Calculated properties

| crystal | symmetry | system | functional | result |
|---|---|---|---|---|
| tetragonal MgPt7Sn2P2 | I4/mmm | - | DFT (r2SCAN) | E_hull 60 meV per atom; E_coh per atom 5.16 eV per atom; D(EF) 0.49 per eV per atom; bare electronic specific heat coefficient γ 13.8 mJ/(mol K²); ρ_calc 12.77 g cm⁻³; ΔHf (incl. SOC) -0.570 eV per atom |
| monoclinic Sc5GaN6 | P2/m | - | PET-OMAD-S (machine-learned potential) | wavenumber of the lowest-lying optical phonon at the Brillouin zone centre (negative if imaginary) 101.8 cm-1; direction-averaged CLTE at 300 K 10.19 ×10⁻⁶ K⁻¹; Grüneisen γ(300 K) 2.066; isobaric heat capacity Cp at T = 300 K 232.9 J/(mol K); 298.15 K entropy 199.8 J/(mol K) |
| tetragonal Rh8Pd | I4/mmm | - | DFT (r2SCAN) | E_hull 35 meV per atom; E_coh per atom 5.26 eV per atom; D(EF) 1.40 per eV per atom; bare electronic specific heat coefficient γ 29.61 mJ/(mol K²); ρ_calc 12.38 g cm⁻³ |
| tetragonal Zr2NbCu | P4/mmm | - | DFT (r2SCAN) | E_hull 90 meV per atom; E_coh per atom 5.43 eV per atom; D(EF) 1.02 per eV per atom; bare electronic specific heat coefficient γ 9.64 mJ/(mol K²); ρ_calc 7.50 g cm⁻³ |
| orthorhombic LaCoIr | Imma | 20 GPa | PBEsol+DMFT | Sommerfeld coefficient γ 6.489 mJ/(mol K²) |
| YbGeTe3 | P-31m | - | r2SCAN+rVV10 | E_hull 62 meV per atom; E_coh per atom 3.50 eV per atom; D(EF) 0.87 per eV per atom; bare electronic specific heat coefficient γ 10.20 mJ/(mol K²); ρ_calc 6.42 g cm⁻³; ΔHf (incl. SOC) -0.751 eV per atom |
| cubic Ni21SnB20 | Pm-3m | - | DFT (r2SCAN) | E_hull 14 meV per atom; E_coh per atom 5.59 eV per atom; D(EF) 0.49 per eV per atom; bare electronic specific heat coefficient γ 48.3 mJ/(mol K²); ρ_calc 7.18 g cm⁻³; ΔHf (incl. SOC) -0.233 eV per atom |
| orthorhombic La2GaAl3 | Fmmm | - | DFT (r2SCAN) | E_hull 16 meV per atom; E_coh per atom 4.18 eV per atom; D(EF) 0.52 per eV per atom; bare electronic specific heat coefficient γ 7.38 mJ/(mol K²); ρ_calc 4.70 g cm⁻³ |